Computed values

crystal & space group & system & functional & result \\
\hline
dehydroxylated pyrophyllite (Al2Si4O11) & P-1 & Ti on Al's site, in the growth that favours it most & r2SCAN+rVV10 with HSE06 band edges & defect formation energy at the valence band maximum (q = +1) -2.55 eV; defect formation energy at the valence band maximum (q = -1) 6.96 eV; defect formation energy at the valence band maximum (q = -2) 12.96 eV \\
Tl2Mg2US6 (thallium magnesium uranium sulfide) & C2/m & - & r2SCAN+rVV10 & energy separation between the two highest valence bands 0.02 eV \\
intermetallic Ca2AgIn5 & I4/mmm & - & DFT-r2SCAN & resistivity–mean free path product along the worst axis 14.2 ×10⁻¹⁶ Ω m² \\
intermetallic Ti2V2Rh & I4/mmm & - & DFT-r2SCAN & D_calc 6.86 g/cm³ \\
AsMnO6Sr2 & I4/m & - & r2SCAN+U & N_v at 300 K 1.5e+19 per cm³; VB1–VB2 splitting in the spin channel of the VBM 0.53 eV; absolute energy difference between the majority- and minority-spin VBMs 0.57 eV \\
La6Ir3Se (lanthanum iridium selenide) & P21/m & - & DFT-r2SCAN & ⟨V_Bader⟩(La) 26.0 Å3; ⟨V_Bader⟩(Ir) 35.6 Å3; ⟨V_Bader⟩(Se) 37.0 Å3 \\
HfO6SbY & P-31c & - & DFT-r2SCAN & average electron effective mass 0.61 m_0 \\
Ca2Ni4SnSb3 (calcium nickel tin antimonide) & P-4m2 & - & DFT-r2SCAN & λ_dip (reflectance) 480 nm; reflectivity at the bottom of the spectral dip 32 % \\
CeHf7O16 (cerium hafnium oxide) & Fm-3m & - & r2SCAN0 & calculated band gap E_g 4.77 eV \\
cubic diamond (carbon) & - & substitutional Mg impurity, in the growth limit that most favours this defect & r2SCAN with HSE06 band edges & formation energy for E_F in the middle of the band gap 10.88 eV \\
intermetallic CaLaNi2 & R3m & - & r2SCAN+rVV10 & slope of ln(magnetic moment) vs. ln(volume) -0.65; incompressibility K 35.4 GPa \\
intermetallic Y5Pd4Au & P4/mmm & - & DFT-r2SCAN & unscreened Drude plasma frequency ħω_p 5.67 eV; smallest eigenvalue of the unscreened plasma frequency tensor 5.58 eV; lowest plasmon energy 11.24 eV; localized surface plasmon resonance quality factor −ε_1/ε_2 at 633 nm 0.89; absorptance averaged over the solar spectrum in the opaque limit 38 %; luminous transmittance of a 10 nm thick film 54 % \\